Within PBE+U, Y₂NiO₄ in Cmce, orthorhombic is found to have a V/N of 12.4 Å³/atom. The point defect Mg_Cu in chalcopyrite CuInTe₂ was studied in HSE06 hybrid DFT (remark: further charges may be stable), where its (1+/0) CTL above the VBM equals 1.02 eV and its (1+/0) CTL below the CBM equals 0.00 eV. Zr₂VFe₃ in R-3m, rhombohedral was studied in r²SCAN+rVV10 (remark: doubtful), where its magnetic moment equals 0.64 Bohr magnetons per atom. Within DFT (PBEsol), NbMn₄Co in F-43m, cubic (remark: without LO-TO splitting) is found to have a highest optical phonon frequency at Γ of 364 cm⁻¹. BaIn₂Ge₆As₂ in R-3m, rhombohedral was studied in r2SCAN meta-GGA, where its D_calc equals 5.50 g/cc, its formation energy with respect to competing phases equals 36 meV/atom, its cohesive energy equals 3.59 eV per atom and its DOS at E_F equals 0.01 per eV per atom. Within r²SCAN+U+rVV10, Fe₃Si₄O₁₂ in P-1, triclinic is found to have a D_calc of 3.48 g/cc and a formation energy with respect to competing phases of 38 meV/atom. CaMg₄In₂ in P4₂/mnm, tetragonal was studied in r2SCAN meta-GGA, where its ε_2 at 0.5 eV excluding the intraband (Drude) term equals 93, its ε_2 at 0.75 eV excluding the intraband (Drude) term equals 73, its ε_2 at 1 eV excluding the intraband (Drude) term equals 50, its ε_2 at 1.25 eV excluding the intraband (Drude) term equals 48, its ε_2 at 1.5 eV excluding the intraband (Drude) term equals 37 and its ε_2 at 2 eV excluding the intraband (Drude) term equals 22. GaAs0.3125Sb0.6875/AlAs on In0.235Ga0.765As(001) was studied in HSE06+SOC, where its conduction band discontinuity ΔE_c (positive if higher in the second layer) equals -0.162 eV, its valence band discontinuity ΔE_v (positive if higher in the first layer) equals 1.29 eV, its theoretical energy gap of the first layer equals 0.730 eV and its theoretical energy gap of the second layer equals 1.85 eV. Y6ScSe8 in Fm-3m was studied in r²SCAN+rVV10, where its modulus of elasticity in shear equals 44.6 GPa, its E equals 112 GPa, its negative ratio of transverse to axial strain equals 0.26, its D_calc equals 5.43 g/cc, its bulk modulus B equals 76.2 GPa and its universal elastic anisotropy (A_U) equals 1.6. F-43m ZnTe(100) on F-43m CdSe(100), fit 3 was studied in r²SCAN+rVV10 (remark: this method missed its lab check), where its conduction band discontinuity ΔE_c (positive if higher in the film) equals 1.51 eV. In the lab, the interface of ZnTe with CdSe shows a conduction band offset of 1.35 eV (ZnTe's edge is the higher, film). Within r²SCAN+rVV10, Ga₂PbAt₆ in R3, rhombohedral is found to have an average Ga Bader charge of 0.60 e, an average Pb Bader charge of 0.87 e and an average At Bader charge of -0.34 e. O vacancy in calcium ferrite-type MgAl2O4 in Pnma (site 4c at 0.09 0.25 0.57) was studied in HSE06 hybrid DFT (remark: further charges may be stable), where its (2+/1+) CTL above the VBM equals 4.22 eV, its (2+/1+) CTL below the CBM equals 2.91 eV, its (1+/0) CTL above the VBM equals 4.30 eV and its (1+/0) CTL below the CBM equals 2.83 eV.